Computed values

rhombohedral Ti<sub>3</sub>CrTe<sub>8</sub> (R-3m, no. 166) was studied in r²SCAN+rVV10, where its geometric thickness of one layer (without vdW radii) equals 3.45 Å, its centre-to-centre layer separation in the crystal equals 6.85 Å and its shortest interatomic distance between layers equals 4.06 Å.
Within r²SCAN+rVV10, RaGa2I6 (R3) is found to have a geometric thickness of one layer (without vdW radii) of 4.40 Å, a relaxation strain of the exfoliated layer of 0.0 %, a centre-to-centre layer separation in the crystal of 7.83 Å and a shortest interatomic distance between layers of 4.21 Å.